Computed values

compound & symmetry & theory & result \\
\hline
hexagonal BaAlGaO3F2 & P-62c & PBEsol & unit cell volume (Z = 2) 207.8 Å³ \\
rhombohedral InGaS3 & R3c & MACE-MPA-0+D3(BJ) (machine-learned potential) & unit-cell volume (hexagonal axes, 30 atoms) 601.4 Å³ \\
monoclinic Zn2P2S6 & C2/m & HSE06 & cell volume (20 atoms) 449.2 Å³ \\
Al5InN4As2 & Cm & PET-OMat-S (machine-learned potential) & unit cell volume 359.3 Å³; number of formula units Z 2 \\